DFT results

cubic Ir1 Sb1 Te1 (P2_13), N at the Te position (N_Te), in the growth environment that most promotes this defect; r2SCAN with HSE06 band edges (remark: further charges may be stable); defect formation energy E^f for a mid-gap Fermi level: 4.85 eV
monoclinic Pt1 Sn1 Te4 (P2/m); DFT-LDA; near-Fermi-level density of states (DOS, window half-width ≈ 0.2 eV): 0.367 states/eV per atom
monoclinic ZrO2 (P21/c), at 300 K; r2SCAN meta-GGA; frequency ω at which the normalized cumulative κL reaches 50%: 98 cm^-1; frequency ω at which the normalized cumulative κL reaches 90%: 283 cm^-1
tetragonal Al1 Au1 Y2 (P4/mmm); r2SCAN meta-GGA; 450 nm reflectance: 47 %; 550 nm reflectance: 52 %; 633 nm reflectance: 52 %; 650 nm reflectance: 52 %
tetragonal Cu3 Ga4 Ir1 Sr2 (P-4m2); r2SCAN meta-GGA; bulk modulus K: 76 GPa
monoclinic C3H4N4 (P2_1/c); HSE06 hybrid DFT; calculated lowest direct bandgap: 3.54 eV; calculated E_gap with SO coupling: 3.54 eV
orthorhombic Mg1 O5 Zr2 (Cmcm); r2SCAN meta-GGA; elongation of the equilibrium morphology: 1.13; flatness of the equilibrium crystal shape: 1.15; Wulff area ratio A_{hkl}/A_total for the dominant form: 47 %; Wulff-averaged surface energy: 1.04 J/m²; nanoparticle formation energy (size 5 nm): -3.375 eV per atom; sphericity of the equilibrium crystal shape: 0.87
trigonal Cs1 Ge1 I6 Pr1 (P312); r2SCAN+rVV10; average electron effective mass: 2.40 mₑ
monoclinic Ag1 Al2 Sc2 (C2/m); r2SCAN meta-GGA; volume-normalized absorption cross section of a small nanosphere in water (400–700 nm): 23 μm²/μm³; volume-normalized absorption cross section of a small nanosphere in water (700–1350 nm): 5.5 μm²/μm³
orthorhombic B4 Ni1 Tm1 (010) (Pbam), outermost layer 2 B, subsurface Tm; r2SCAN meta-GGA; E_vac − EF: 4.85 eV
monoclinic Sn5 Sr1 Te6 (C2/m); r2SCAN+rVV10; energy above the convex hull: 29 meV atom⁻¹; E_coh: 3.41 eV per atom; D_calc: 6.10 g cm⁻³; energy of formation including the spin-orbit interaction: -0.533 eV per atom
Ti3InB4 (P-6m2); BEEF-vdW; ΔHf: -0.83 eV per atom
amorphous Ge28Sn8Te64; r2SCAN+rVV10 (remark: a learned potential made the glass); material density: 5.57 g cm⁻³
monoclinic Cr1 Np1 O1 Se2 (C2/m); r2SCAN meta-GGA; DOS(EF): 0.24 per eV per atom
hexagonal MoO3 (molybdenum trioxide) (P6_3), -2.4% isotropic strain within the (10-10) plane; HSE06+BSE; ground-state direct-exciton binding energy: 0.502 eV; energy of the first bright exciton: 3.299 eV; refractive index at 589 nm including excitonic effects: 2.677 [measured: unstrained MoO3 (Pnma): refractive index 2.3]
Al2AsSb (I-42d); WC; calculated VBM–CBM gap: 1.17 eV
triclinic Ag14 Sn2 Te9 (P-1); r2SCAN+rVV10; energy above the convex hull: 79 meV atom⁻¹; E_coh: 2.99 eV per atom; D_calc: 7.46 g cm⁻³; energy of formation including the spin-orbit interaction: -0.029 eV per atom
tetragonal Al1 Hf1 Rh2 (P4/mmm); r2SCAN meta-GGA; cell volume per atom: 15.4 Å³ per atom
trigonal Ca1 Np1 O6 Zr1 (P-31c); r2SCAN meta-GGA; calculated VBM–CBM gap: 2.10 eV
Hf4C2BiAs (P-6m2); r2SCAN meta-GGA; worst-axis ρ0λ: 66.1 ×10⁻¹⁶ Ω m²
monoclinic Li1 Pa2 Se6 Tl3 (C2/m); r2SCAN+rVV10; effective mass of electrons at an angle of 2° to the crystallographic c axis: 1.3 mₑ; electron effective mass along [010]: 2.3 mₑ; mn* at 2° to the bc-plane normal: 3.6 mₑ
orthorhombic Nb1 Ni1 Te2 (Pmna); r2SCAN+rVV10; calculated E_gap with SO coupling: 0.00 eV
hexagonal Cs2 Na1 Sb1 (P6_3/mmc), 121Sb Mössbauer spectrum; r2SCAN+rVV10; isomer shift at Sb nuclei (InSb standard): 0.88 mm/s; Mössbauer quadrupole coupling of antimony: 1.46 mm/s; EFG tensor eigenvalue Vzz for Sb: -3.32 ×10²¹ V/m²; EFG asymmetry parameter η at the Sb site: 0.00
orthorhombic Cu1 Fe1 O4 Rh1 (C222_1); HSE06 hybrid DFT; calculated lowest direct bandgap: 2.10 eV